First-principles data

1. Rb$_2$ZrSi$_3$O$_9$ in P6$_3$/m: r2SCAN meta-GGA E_above_hull 0.0 meV per atom, E$_{coh}$ 6.19 eV atom⁻¹, volumetric mass density 3.67 g/cm³
2. C$_{12}$H$_{13}$F$_3$N$_2$O$_5$ in P1: HSE06 hybrid DFT computed E$_g$ 3.23 eV
3. Ni$_4$BiSb$_{12}$ in Im$\bar{3}$: r2SCAN meta-GGA real relative permittivity (n² − k²) at 633 nm -3.9, imaginary dielectric function ε$_2$(633 nm) 28
4. Pu4NaBr10 in I4/m, No. 87: r²SCAN+U volume magnetization μ$_{0M}$ 0.56 T, degree of spin polarisation at the Fermi energy 100 %
5. Y$_2$Rh$_3$Al in R$\bar{3}$m: r2SCAN meta-GGA room-temperature resistivity 19.8 μΩ-cm
6. Ba$_2$PtAmO$_6$ in C2/m: r2SCAN meta-GGA Pt–O nearest-neighbor distance 2.00 Å, Am–O nearest-neighbor distance 2.18 Å, Ba–O nearest-neighbor distance 2.82 Å
7. V$_2$O$_3$F$_3$ in P1: r²SCAN+U hole band mass in a direction inclined at 5° to [001] 5.3 m₀
8. Ni$_3$Si in Pm$\bar{3}$m, neutral Ni vacancy defect: r²SCAN with the RPA's correction RPA-corrected E$_{vac}$ (least electronegative species) 1.45 eV
9. Sr$_2$MgMoO$_6$ in I4/m, substitutional Mn on the Mg site: r²SCAN with HSE06 band edges number of singly occupied orbitals in the +4 charge state 3, number of singly occupied orbitals in the +2 charge state 3, number of singly occupied orbitals in the +1 charge state 4, number of singly occupied orbitals in the 0 charge state 5
10. Zr6FeSb2 in P-62m: GGA-PBEsol ΔH$_f$ -0.58 eV atom⁻¹
11. Ti4Ni2Pt3 in Cmmm: r2SCAN meta-GGA ΔH$_f$ -0.78 eV atom⁻¹
12. ScPdGa$_5$ in P4/mmm: r2SCAN meta-GGA shear modulus G 39.1 GPa, Young's modulus 103 GPa, Poisson's ratio σ 0.32, volumetric mass density 6.91 g/cm³, hydrostatic bulk modulus 92.5 GPa, universal anisotropic index 0.43